Computed values

BiRh2Te2 [P63/mmc] by r2SCAN+rVV10 → intraband plasma frequency 4.28 eV, root-mean-square Fermi velocity 6.34 ×10⁵ m/s, product of electrical resistivity ρ and carrier mean free path λ 17.5 ×10⁻¹⁶ Ω m², smallest intraband plasma frequency 3.01 eV, highest plasma frequency ωp in any direction 4.79 eV, resistivity–mean free path product along the best axis 13.8 ×10⁻¹⁶ Ω m²
Y₂ScIrGa₃Ge₂ [#38] by r2SCAN → intraband plasma frequency 2.81 eV, root-mean-square Fermi velocity 4.85 ×10⁵ m/s, product of electrical resistivity ρ and carrier mean free path λ 31.3 ×10⁻¹⁶ Ω m², smallest intraband plasma frequency 2.58 eV, highest plasma frequency ωp in any direction 3.15 eV, resistivity–mean free path product along the best axis 22.4 ×10⁻¹⁶ Ω m²
YRhSi3 [I4mm] by r2SCAN → intraband plasma frequency 4.36 eV, root-mean-square Fermi velocity 6.54 ×10⁵ m/s, product of electrical resistivity ρ and carrier mean free path λ 17.9 ×10⁻¹⁶ Ω m², smallest intraband plasma frequency 4.05 eV, highest plasma frequency ωp in any direction 4.51 eV, resistivity–mean free path product along the best axis 17.4 ×10⁻¹⁶ Ω m²
ZrTa₆C₃S₆ [#12] by r2SCAN → intraband plasma frequency 2.96 eV, root-mean-square Fermi velocity 3.99 ×10⁵ m/s, product of electrical resistivity ρ and carrier mean free path λ 24.2 ×10⁻¹⁶ Ω m², smallest intraband plasma frequency 2.05 eV, highest plasma frequency ωp in any direction 3.36 eV, resistivity–mean free path product along the best axis 19.1 ×10⁻¹⁶ Ω m²
ErNi₂B₂ [#15] by r2SCAN → intraband plasma frequency 3.50 eV, root-mean-square Fermi velocity 3.45 ×10⁵ m/s, product of electrical resistivity ρ and carrier mean free path λ 15.4 ×10⁻¹⁶ Ω m², smallest intraband plasma frequency 2.66 eV, highest plasma frequency ωp in any direction 4.06 eV, resistivity–mean free path product along the best axis 12.1 ×10⁻¹⁶ Ω m²
LaCoIrGe2 [I-4m2] by r2SCAN → intraband plasma frequency 3.35 eV, root-mean-square Fermi velocity 3.83 ×10⁵ m/s, product of electrical resistivity ρ and carrier mean free path λ 17.6 ×10⁻¹⁶ Ω m², smallest intraband plasma frequency 3.11 eV, highest plasma frequency ωp in any direction 3.78 eV, resistivity–mean free path product along the best axis 14.6 ×10⁻¹⁶ Ω m²
BaInGe₂ [#62] by r2SCAN → intraband plasma frequency 2.30 eV, root-mean-square Fermi velocity 3.58 ×10⁵ m/s, product of electrical resistivity ρ and carrier mean free path λ 36.2 ×10⁻¹⁶ Ω m², smallest intraband plasma frequency 1.07 eV, highest plasma frequency ωp in any direction 3.58 eV, resistivity–mean free path product along the best axis 16.0 ×10⁻¹⁶ Ω m²
Ti₂VGaC [#123] by r2SCAN → intraband plasma frequency 1.17 eV, root-mean-square Fermi velocity 1.74 ×10⁵ m/s, product of electrical resistivity ρ and carrier mean free path λ 65.8 ×10⁻¹⁶ Ω m², smallest intraband plasma frequency 1.09 eV, highest plasma frequency ωp in any direction 1.32 eV, resistivity–mean free path product along the best axis 49.8 ×10⁻¹⁶ Ω m²
Zr₆IrAs₂ [#189] by r2SCAN → intraband plasma frequency 3.36 eV, root-mean-square Fermi velocity 3.37 ×10⁵ m/s, product of electrical resistivity ρ and carrier mean free path λ 15.3 ×10⁻¹⁶ Ω m², smallest intraband plasma frequency 2.43 eV, highest plasma frequency ωp in any direction 4.70 eV, resistivity–mean free path product along the best axis 8.12 ×10⁻¹⁶ Ω m²
La6AuS5 [C2/m] by r2SCAN+rVV10 → intraband plasma frequency 2.22 eV, root-mean-square Fermi velocity 3.00 ×10⁵ m/s, product of electrical resistivity ρ and carrier mean free path λ 32.0 ×10⁻¹⁶ Ω m², smallest intraband plasma frequency 1.93 eV, highest plasma frequency ωp in any direction 2.43 eV, resistivity–mean free path product along the best axis 27.3 ×10⁻¹⁶ Ω m²
AgBiO₃ [#65] by r2SCAN → intraband plasma frequency 2.25 eV, root-mean-square Fermi velocity 3.82 ×10⁵ m/s, product of electrical resistivity ρ and carrier mean free path λ 38.3 ×10⁻¹⁶ Ω m², smallest intraband plasma frequency 1.97 eV, highest plasma frequency ωp in any direction 2.42 eV, resistivity–mean free path product along the best axis 33.4 ×10⁻¹⁶ Ω m²
Li2Cu2PuSe4 [C2/m] by r2SCAN → intraband plasma frequency 0.64 eV, root-mean-square Fermi velocity 1.03 ×10⁵ m/s, product of electrical resistivity ρ and carrier mean free path λ 187 ×10⁻¹⁶ Ω m², smallest intraband plasma frequency 0.19 eV, highest plasma frequency ωp in any direction 1.07 eV, resistivity–mean free path product along the best axis 73.6 ×10⁻¹⁶ Ω m²
Np₂Rh₃Pt₃ [#47] by r2SCAN → intraband plasma frequency 3.95 eV, root-mean-square Fermi velocity 3.15 ×10⁵ m/s, smallest intraband plasma frequency 3.57 eV, highest plasma frequency ωp in any direction 4.15 eV
La₂Ni₄Sn₃Sb [#115] by r2SCAN → intraband plasma frequency 3.98 eV, root-mean-square Fermi velocity 4.68 ×10⁵ m/s, product of electrical resistivity ρ and carrier mean free path λ 15.0 ×10⁻¹⁶ Ω m², smallest intraband plasma frequency 3.08 eV, highest plasma frequency ωp in any direction 4.37 eV, resistivity–mean free path product along the best axis 12.5 ×10⁻¹⁶ Ω m²
CrPt₈Ga₂ [#12] by r2SCAN → intraband plasma frequency 2.62 eV, root-mean-square Fermi velocity 2.38 ×10⁵ m/s, product of electrical resistivity ρ and carrier mean free path λ 19.2 ×10⁻¹⁶ Ω m², smallest intraband plasma frequency 2.24 eV, highest plasma frequency ωp in any direction 2.86 eV, resistivity–mean free path product along the best axis 16.3 ×10⁻¹⁶ Ω m²
Ba₂LaGeSe₅ [#36] by r2SCAN+rVV10 → intraband plasma frequency 2.16 eV, root-mean-square Fermi velocity 11.2 ×10⁵ m/s, product of electrical resistivity ρ and carrier mean free path λ 118 ×10⁻¹⁶ Ω m², smallest intraband plasma frequency 0.10 eV, highest plasma frequency ωp in any direction 3.74 eV, resistivity–mean free path product along the best axis 39.3 ×10⁻¹⁶ Ω m²